Calculated properties

Task: estimate the r2SCAN+rVV10 result for C12H20N2O2S (space group P21, No. 4).
Answer: number of 2p electrons per nitrogen atom in filled states 3.7, N 2p-band center vs. VBM (occupied states) -4.50 eV, number of 3p electrons per sulfur atom in filled states 4.2 and S 3p-band center vs. VBM (occupied states) -1.62 eV

Task: estimate the DFT-r2SCAN result for IrRhAsO6 (space group P-31c, No. 163).
Answer: number of 4d electrons per rhodium atom in filled states 7.3, centroid of the occupied Rh 4d PDOS (E_F = 0) -2.68 eV, number of 5d electrons per iridium atom in filled states 6.7, centroid of the occupied Ir 5d PDOS (E_F = 0) -3.49 eV, number of 4s electrons per arsenic atom in filled states 0.7 and centroid of the occupied As 4s PDOS (E_F = 0) -10.50 eV

Task: estimate the DFT-r2SCAN result for Ti5CuSb2 (space group I4/mcm).
Answer: number of 3d electrons per titanium atom in filled states 3.0, centroid of the occupied Ti 3d PDOS (E_F = 0) -1.37 eV, number of 3d electrons per copper atom in filled states 9.6, centroid of the occupied Cu 3d PDOS (E_F = 0) -3.38 eV, number of 5s electrons per antimony atom in filled states 1.5 and centroid of the occupied Sb 5s PDOS (E_F = 0) -10.44 eV

Q: What does DFT-r2SCAN give for Pd8SnGe2 (space group Immm)?
A: The number of 4s electrons per germanium atom in filled states is 1.4, the centroid of the occupied Ge 4s PDOS (E_F = 0) is -9.35 eV, the number of 4p electrons per germanium atom in filled states is 2.7 and the centroid of the occupied Ge 4p PDOS (E_F = 0) is -4.20 eV.

Q: What does DFT-r2SCAN give for La2RhZn5 intermetallic (space group Cmcm, No. 63)?
A: The number of 5d electrons per lanthanum atom in filled states is 2.6, the centroid of the occupied La 5d PDOS (E_F = 0) is -2.13 eV, the number of 4f electrons per lanthanum atom in filled states is 0.2, the centroid of the occupied La 4f PDOS (E_F = 0) is -1.42 eV, the number of 4d electrons per rhodium atom in filled states is 8.5 and the centroid of the occupied Rh 4d PDOS (E_F = 0) is -2.03 eV.

Q: What does DFT-r2SCAN give for the sodium cobalt sulfide NaCoS2 (space group P-3m1, No. 164)?
A: The number of 3d electrons per cobalt atom in filled states is 7.6, the Co 3d-band center vs. VBM (occupied states) is -1.45 eV, the number of 3p electrons per sulfur atom in filled states is 4.8 and the S 3p-band center vs. VBM (occupied states) is -3.17 eV.

Task: estimate the DFT-r2SCAN result for YMg3 intermetallic (space group Pm-3m, No. 221).
Answer: number of 4d electrons per yttrium atom in filled states 2.9 and centroid of the occupied Y 4d PDOS (E_F = 0) -0.96 eV

Q: What does r2SCAN+U+rVV10 give for the cesium bismuth vanadium iodide CsBiVI6 (space group P312, No. 149)?
A: The number of 5p electrons per cesium atom in filled states is 6.0, the Cs 5p-band center vs. VBM (occupied states) is -8.13 eV, the number of 6s electrons per bismuth atom in filled states is 2.0, the Bi 6s-band center vs. VBM (occupied states) is -10.64 eV, the number of 6p electrons per bismuth atom in filled states is 2.3 and the number of 3d electrons per vanadium atom in filled states is 3.7.

Q: What does r2SCAN+rVV10 give for La7PS5 (space group Cmcm)?
A: The number of 5d electrons per lanthanum atom in filled states is 2.1, the number of 4f electrons per lanthanum atom in filled states is 0.2, the centroid of the occupied La 4f PDOS (E_F = 0) is -2.36 eV, the number of 3p electrons per phosphorus atom in filled states is 3.7, the centroid of the occupied P 3p PDOS (E_F = 0) is -2.84 eV and the number of 3p electrons per sulfur atom in filled states is 4.5.

Q: What does r2SCAN+U give for the francium tungsten fluoride Fr3WF7 (space group P4/mbm, No. 127)?
A: The number of 5d electrons per tungsten atom in filled states is 3.3, the W 5d-band center vs. VBM (occupied states) is -3.97 eV, the number of 2p electrons per fluorine atom in filled states is 5.7 and the F 2p-band center vs. VBM (occupied states) is -4.55 eV.

Q: What does DFT-r2SCAN give for LaAg3In2 intermetallic (space group Cmmm, No. 65)?
A: The number of 5s electrons per indium atom in filled states is 1.2, the centroid of the occupied In 5s PDOS (E_F = 0) is -6.01 eV, the number of 5p electrons per indium atom in filled states is 2.5 and the centroid of the occupied In 5p PDOS (E_F = 0) is -2.78 eV.

Q: What does DFT-r2SCAN give for Sc2Zr3Sn4 intermetallic (space group P21/c, No. 14)?
A: The number of 3d electrons per scandium atom in filled states is 1.8, the centroid of the occupied Sc 3d PDOS (E_F = 0) is -1.45 eV, the number of 4d electrons per zirconium atom in filled states is 3.2, the centroid of the occupied Zr 4d PDOS (E_F = 0) is -1.67 eV, the number of 5s electrons per tin atom in filled states is 1.4 and the centroid of the occupied Sn 5s PDOS (E_F = 0) is -7.73 eV.

Q: What does r2SCAN+rVV10 give for C16H17NO3S2 (space group P-1)?
A: The number of 2p electrons per nitrogen atom in filled states is 3.2, the N 2p-band center vs. VBM (occupied states) is -5.38 eV, the number of 3p electrons per sulfur atom in filled states is 4.1 and the S 3p-band center vs. VBM (occupied states) is -1.88 eV.

Task: estimate the DFT-r2SCAN result for Hf2NbSn intermetallic (space group P4/mmm, No. 123).
Answer: number of 5d electrons per hafnium atom in filled states 3.0, centroid of the occupied Hf 5d PDOS (E_F = 0) -1.75 eV, number of 4d electrons per niobium atom in filled states 4.5, centroid of the occupied Nb 4d PDOS (E_F = 0) -1.28 eV, number of 5s electrons per tin atom in filled states 1.2 and centroid of the occupied Sn 5s PDOS (E_F = 0) -8.33 eV

Q: What does DFT-r2SCAN give for Sr3RhCu3 intermetallic (space group C2/m, No. 12)?
A: The number of 4d electrons per rhodium atom in filled states is 8.9, the centroid of the occupied Rh 4d PDOS (E_F = 0) is -1.83 eV, the number of 3d electrons per copper atom in filled states is 9.8 and the centroid of the occupied Cu 3d PDOS (E_F = 0) is -2.84 eV.

Q: What does r2SCAN+rVV10 give for Sr5LaSe6 (space group C2/m)?
A: The number of 5d electrons per lanthanum atom in filled states is 2.0, the number of 4f electrons per lanthanum atom in filled states is 0.2, the centroid of the occupied La 4f PDOS (E_F = 0) is -3.56 eV, the number of 4p electrons per selenium atom in filled states is 5.2 and the centroid of the occupied Se 4p PDOS (E_F = 0) is -4.15 eV.